Computed values

Within SevenNet-0 (machine-learned potential), TaIr3Al2 [P4/mmm] is found to have a unit cell volume of 86.50 Å³, a number of formula units Z of 1 and a volume per atom of 14.42 Å³. Within r2SCAN, AgHfSi2O7 [C2] is found to have a conventional cell volume of 268.8 Å³ and a number of atoms in the cell of 22. Sc4Co5RhSn4 [Pm] was studied in r2SCAN, where its unit cell volume (14 atoms) equals 231.8 Å³. Within CHGNet 0.3.0 (machine-learned potential), C15 CaAl2 [Fd-3m] is found to have a cell volume V (24 atoms) of 513.7 Å³. Within PBEsol, Au5Ag3Sn8 [P-3m1] is found to have a conventional cell volume (Z = 1) of 358.9 Å³. PtSc6Cl10 [C2/m] was studied in r2SCAN+rVV10, where its conventional cell volume (Z = 2) equals 780.0 Å³. Within r2SCAN, Y2Ir5ZnB2 [P4/mbm] is found to have a conventional cell volume (Z = 2) of 285.8 Å³ and a volume per atom of 14.29 Å³. Within r2SCAN, V3BeN [Cmcm] is found to have a unit-cell volume of 208.6 Å³, a number of atoms in the cell of 20 and a volume per atom of 10.43 Å³. CrB-type YSi [Cmcm] was studied in r2SCAN+D3(BJ)-ATM, where its unit cell volume (8 atoms) equals 171.8 Å³. Within PBE, Tm3YO6 [R3] is found to have a unit cell volume (hexagonal axes) of 426.3 Å³ and a number of formula units Z of 3. Within r2SCAN, SrMg5Te6 [C2/m] is found to have a unit cell volume of 676.5 Å³ and a number of atoms in the cell of 24. Zr2PdAl3 [P63/mmc] was studied in r2SCAN, where its cell volume equals 207.3 Å³ and its number of formula units Z equals 2. YAlN2 [I41/amd] was studied in PBEsol, where its unit cell volume (16 atoms) equals 187.4 Å³. Within LAK, SrPdAs [P-6m2] is found to have a volume of the unit cell (3 atoms) of 74.29 Å³. ThCoGa4 [Cmcm] was studied in r2SCAN, where its unit cell volume (24 atoms) equals 423.5 Å³ and its volume per atom equals 17.65 Å³. Within r2SCAN, Sr2TiGeO6 [P4/mmm] is found to have a conventional cell volume (Z = 1) of 114.5 Å³. Within rev-vdW-DF2, Ga2NCl [Pmn21] is found to have a volume of the unit cell of 142.3 Å³, a number of formula units Z of 2 and a volume per atom of 17.79 Å³. Nb2CAl [R-3m] was studied in SevenNet-0 (machine-learned potential), where its unit cell volume (hexagonal axes) equals 178.0 Å³ and its number of formula units Z equals 3. Within r2SCAN, Cr2Rh3Pt3 [Pmmm] is found to have a unit-cell volume of 113.7 Å³ and a number of formula units Z of 1. Within MS1, GeSc2Te4 [I-4] is found to have a volume of the unit cell of 535.0 Å³ and a number of atoms in the cell of 14. SnSiO4 [C2] was studied in MACE-MPA-0 (machine-learned potential), where its volume of the conventional unit cell equals 445.4 Å³ and its number of formula units Z equals 4. BaAg2TiSe4 [I222] was studied in PET-MAD-S 1.6 (machine-learned potential), where its unit-cell volume equals 435.1 Å³ and its number of atoms in the cell equals 16. Within r2SCAN+rVV10, NaBaAuSnS4 [I-4] is found to have a volume of the conventional unit cell (16 atoms) of 402.2 Å³. La16VSi11 [P-4] was studied in r2SCAN, where its cell volume (Z = 1) equals 817.9 Å³. Sr3Au2Ga4 [C2/m] was studied in PBEsol, where its volume of the conventional unit cell equals 430.4 Å³ and its number of atoms in the cell equals 18. Cd4AlPTe4 [P-421m] was studied in r2SCAN+rVV10, where its unit cell volume (Z = 8) equals 2527 Å³ and its volume per atom equals 31.59 Å³. Mg4Zn3O7 [C2/m] was studied in SevenNet-l3i5 (machine-learned potential), where its cell volume equals 277.1 Å³ and its number of formula units Z equals 2. 1T-PtSe2 [P-3m1] was studied in r2SCAN+D3(BJ), where its unit cell volume equals 62.87 Å³ and its number of atoms in the cell equals 3. TaNb2N3 [C2/m] was studied in r2SCAN, where its unit-cell volume (Z = 4) equals 255.7 Å³. Within PBEsol, Sc2GeTe [I-42d] is found to have a cell volume V (Z = 4) of 496.4 Å³. Within r2SCAN, Gd3Os [Pnma] is found to have a cell volume of 437.1 Å³ and a number of formula units Z of 4. Within SCAN+rVV10, PbS2 [I4/mcm] is found to have a conventional cell volume (12 atoms) of 280.5 Å³.